cubic Cu3Au (100) on a cubic TbN (100) substrate by r2SCAN+rVV10 with HSE06 band edges (remark: this method failed a lab check: a barrier's change between two metals on one substrate; 4f levels left out) => n-type barrier height -0.239 eV, p-type barrier height 0.968 eV
RuB2/Si (110) stack by r2SCAN with HSE06 band edges (remark: this method failed its lab check) => n-type barrier height 0.60 eV, p-type barrier height 0.52 eV